According to r2SCAN meta-GGA, F6 Pd1 Zr1 [R-3] has a shear modulus of 16.1 GPa, a Young's modulus of 33.1 GPa, a Poisson ratio of 0.03, a density of 4.20 g/cm³, a hydrostatic bulk modulus of 8.0 GPa and a universal anisotropy index of 7.0. At the r2SCAN meta-GGA level, Mg2HgS3 [Fdd2] shows a largest Pockels coefficient of 5.50 pm/V, a largest n3r of 59.5 pm/V and a largest n3r over the permittivity along the field of 6.12 pm/V. At the r2SCAN+rVV10 level, F8 Mg1 O2 V2 [C2/m] shows a mean phonon frequency (Mg) of 332 cm-1, a mean phonon frequency (V) of 397 cm-1, a mean phonon frequency (O) of 445 cm-1 and a mean phonon frequency (F) of 325 cm-1. At the r2SCAN meta-GGA level, Mn6NiRh [P4/mmm] (remark: metallic, and in good metals electrons carry most of the heat) shows a bulk over shear modulus of 1.55, a longitudinal sound speed of 5.31 km/s, a transverse sound speed of 3.13 km/s, a mean sound speed of 3.46 km/s, a Debye temperature of 434 K and a minimum lattice thermal conductivity of 1.1 W/(m K). According to r2SCAN+rVV10 with HSE06 band edges, a vacant germanium site (VGe) in Ge1 Sc2 Te4 [C2/m] (in the growth that favours it most) has a formation energy with Fermi level in mid gap of -0.40 eV. At the r2SCAN shifted to the HSE06 gap level, F8 K1 Na2 Sn1 [P2/m] shows a refractive index at 589 nm (at 15° from c) of 1.34, a refractive index at 589 nm (along b) of 1.35 and a refractive index at 589 nm (at 16° from a) of 1.49. At the r2SCAN + spin-orbit coupling level, hole transport in Hf1 S2 [P2_1/m] shows a Seebeck coefficient at 300 K (doping 1e+18 per cm³) of 522 μV/K, a Seebeck coefficient at 300 K (doping 1e+19 per cm³) of 327 μV/K, a Seebeck coefficient at 300 K (doping 1e+20 per cm³) of 157 μV/K and a Seebeck coefficient at 300 K (doping 1e+21 per cm³) of 77 μV/K. At the r2SCAN+rVV10 level, Au1 S3 Se1 Sn2 [R-3m] shows a field gradient Vzz (Se) of -8.27 ×10²¹ V/m², a field gradient's asymmetry (Se) of 0.00, a field gradient Vzz (S) of -4.98 ×10²¹ V/m², a field gradient's asymmetry (S) of 0.43, a quadrupole coupling size (S) of 8.36 MHz and a highest NQR line (S) of 4.31 MHz. At the r2SCAN meta-GGA level, VAs [I41md] shows a states at the Fermi level of 0.19 per eV per atom. According to HSE06 hybrid DFT, Sn1 Ta1 Ti2 [P4/mmm] has a lowest optical phonon at the zone centre (negative if imaginary) of 127.8 cm⁻¹. According to r2SCAN meta-GGA, HfSnGe2O8 [Pmmm] has a calculated band gap of 2.09 eV. At the r2SCAN meta-GGA level, gamma0-Li2ZnSiO4 shows a bulk over shear modulus of 2.01, a longitudinal sound speed of 6.92 km/s, a transverse sound speed of 3.78 km/s, a mean sound speed of 4.22 km/s, a Debye temperature of 575 K and a minimum lattice thermal conductivity of 1.7 W/(m K). At the r2SCAN+U level, Cr2 Mg1 O6 [C2/m] shows a calculated band gap of 0.98 eV. According to EAM (force field), Au6 Mg1 Pt1 [I4/mmm] has a volume of 17.0 Å³ per atom. At the r2SCAN meta-GGA level, Sr2Au5Ga4 [Fmmm] shows a states at the Fermi level of 0.39 per eV per atom. At the DFT (PBEsol) level, Hf1 Mg1 Mn2 O6 [R3] shows a net magnetic moment of 0.80 μB per atom.